a MnSi contact to SiGe (001) was studied in r2SCAN with HSE06 band edges, where its ΦBn equals 0.669 eV and its ΦBp equals 0.365 eV.